First-principles data

According to r2SCAN, double perovskite Ba2CdO6W has a lowest ω_opt(Γ) (< 0 if imaginary) of -73.31 cm⁻¹, a one-third of the trace of the high-frequency dielectric tensor of 4.435, a long-wavelength refractive index n∞ averaged over polarisation directions of 2.106 and a birefringence (ne − no) of 0.000.

At the PET-OMAD-S (machine-learned potential) level, TaCuSn in P63/mmc shows a lowest ω_opt(Γ) (< 0 if imaginary) of 55.80 cm⁻¹.

At the SevenNet-l3i5 (machine-learned potential) level, Cs2NaZnF6 in Fm-3m (at 4 GPa) shows a lowest ω_opt(Γ) (< 0 if imaginary) of 71.01 cm⁻¹.

According to r2SCAN, chalcostibite copper antimony disulphide in Pnma (-2.4% biaxial strain in (001), no Poisson relaxation) has a lowest ω_opt(Γ) (< 0 if imaginary) of 32.16 cm⁻¹.

According to HSE06, Cd2CsP2Rb in P4mm (+0.8% biaxial strain parallel to (001)) has a lowest ω_opt(Γ) (< 0 if imaginary) of 59.44 cm⁻¹.

At the PET-MAD-S 1.6 (machine-learned potential) level, Cd4SSeTe2 in R3m (+1% biaxial strain parallel to (0001)) shows a lowest ω_opt(Γ) (< 0 if imaginary) of 20.05 cm⁻¹.

According to PBEsol, Cu3Ni3Sn2 in Fmmm (+1.5% biaxial strain parallel to (100)) has a lowest ω_opt(Γ) (< 0 if imaginary) of 46.58 cm⁻¹.

According to HSE06, Al3AsInSb3 in P3m1 (with the lattice vectors of InGa3AsSb3) has a lowest ω_opt(Γ) (< 0 if imaginary) of 35.16 cm⁻¹.